First-principles data

| crystal | space group | functional | result |
|---|---|---|---|
| PdPtNi6 | P4/mmm, no. 123 | PET-OMat-S (machine-learned potential) | unit-cell volume 96.45 Å³; number of formula units Z 1 |
| TaMo3CN3 | P3m1 | PBEsol | unit-cell volume 97.08 Å³; number of formula units Z 1 |
| La2Cd6Sn3 | P-62m, no. 189 | r2SCAN | volume of the conventional unit cell (Z = 1) 286.0 Å³ |
| C10H8Cl2N2S2Sn | C2/c, no. 15 | r²SCAN+rVV10 | volume of the unit cell (Z = 4) 1289 Å³ |
| Ag2SrSiS4 | I-42m | HSE06 | unit-cell volume (16 atoms) 355.0 Å³ |
| RuCoSi2Sb2 | R3m | PBEsol | unit cell volume (hexagonal axes) 308.3 Å³; number of formula units Z 3 |
| w-boron nitride | P63mc, no. 186 | PET-OMat-S+D3(BJ) (machine-learned potential) | cell volume 23.49 Å³; number of formula units Z 2 |
| Ca2MnO3 | P-3m1, no. 164 | r2SCAN | volume of the conventional unit cell (Z = 1) 76.26 Å³ |
| magnesium metasilicate (MgSiO3) | Cmme, no. 67 | r2SCAN | volume of the conventional unit cell (20 atoms) 279.0 Å³ |
| Rb2LaAtO6 | R-3m | r2SCAN | conventional cell volume (hexagonal axes) 1139 Å³; number of formula units Z 6; volume per atom 18.98 Å³ |
| SrZrO3 | R-3 | r2SCAN | volume of the conventional unit cell (hexagonal axes) 449.5 Å³; number of formula units Z 6 |
| PbCl2-type thorium disulphide | - | r²SCAN+rVV10 | unit-cell volume 268.4 Å³; number of formula units Z 4; volume per atom 22.37 Å³ |
| elemental chlorine (Cl) | Cmce, no. 64 | PBE+D3(BJ) | unit cell volume (8 atoms) 231.5 Å³ |
| Zn4S3Se | Amm2, no. 38 | PET-OMAD-S (machine-learned potential) | cell volume V 319.6 Å³; number of formula units Z 2 |
| BiSc3Te6 | C2/m, no. 12 | r²SCAN+rVV10 | unit cell volume 643.8 Å³; number of atoms in the cell 20; volume per atom 32.19 Å³ |
| Ca2NiSn3 | Cm, no. 8 | r2SCAN | unit cell volume (12 atoms) 293.0 Å³ |
| CaF2 | Fm-3m | PET-MAD-S 1.6 (machine-learned potential) | cell volume V (12 atoms) 162.0 Å³; volume per atom 13.50 Å³ |
| MgHgZn2Te4 | Amm2, no. 38 | HSE06 | unit cell volume 506.7 Å³; number of formula units Z 2; volume per atom 31.67 Å³ |
| MgCoCuZn2As3 | P1, no. 1 | r²SCAN+rVV10 | unit cell volume 1325 Å³; number of formula units Z 10 |
| GaAlAs2 | R3m | PBE | cell volume V (hexagonal axes) 567.4 Å³; number of formula units Z 6; volume per atom 23.64 Å³ |
| Nb4C3Si MAX phase | - | PET-MAD-S 1.6 (machine-learned potential) | volume of the conventional unit cell 201.9 Å³; number of formula units Z 2; volume per atom 12.62 Å³ |
| KLaAsCl | R3m, no. 160 | PET-OMAD-S (machine-learned potential) | volume of the conventional unit cell (hexagonal axes, Z = 3) 371.8 Å³ |
| ilmenite-type magnesium metastannate | - | MACE-MPA-0 (machine-learned potential) | volume of the unit cell (hexagonal axes) 351.0 Å³; number of formula units Z 6; volume per atom 11.70 Å³ |
| Pt2Ag | I4/mmm, no. 139 | SevenNet-0 (machine-learned potential) | unit cell volume (6 atoms) 98.16 Å³ |
| Ta3VS10 | Amm2, no. 38 | PET-OMAD-S (machine-learned potential) | unit-cell volume (28 atoms) 762.1 Å³ |
| Y6AgAuZn4 | I4/mmm | r2SCAN | unit cell volume (24 atoms) 548.0 Å³ |
| AlB2-type magnesium diboride | P6/mmm, no. 191 | r2SCAN | volume of the conventional unit cell 28.56 Å³; number of atoms in the cell 3; volume per atom 9.519 Å³ |
| HfTiC | R3m, no. 160 | PBEsol | unit cell volume (hexagonal axes) 129.4 Å³; number of atoms in the cell 9; volume per atom 14.37 Å³ |
| Ta3CrAl2C2 | P3m1, no. 156 | HSE06 | cell volume 107.2 Å³; number of formula units Z 1 |
| ZnGePAs | I212121, no. 24 | r2SCAN | volume of the unit cell 338.6 Å³; number of atoms in the cell 16; volume per atom 21.17 Å³ |
| ordered Cd0.5Zn0.5S0.75Se0.25 | Cm, no. 8 | PBEsol | cell volume V 362.3 Å³; number of atoms in the cell 16; volume per atom 22.64 Å³ |
| AcAg2BSe4 | I222, no. 23 | PBEsol | cell volume V (16 atoms) 353.1 Å³ |